Computed values

* Cu3VSe4 in Imm2: MACE-MPA-0 (machine-learned potential) unit cell volume 712.0 Å³, number of formula units Z 4
* monoclinic Mg3ZnS3Te in Pm, No. 6: SevenNet-0 (machine-learned potential) unit cell volume 197.2 Å³, number of formula units Z 1
* BaSnRuO5 in R3m: DFT (r2SCAN) unit cell volume (hexagonal axes) 2444 Å³, number of formula units Z 24
* Ag2In4BiSbS4 in C222: PET-MAD-S 1.6+D3(BJ) (machine-learned potential) unit cell volume 666.2 Å³, number of atoms in the cell 24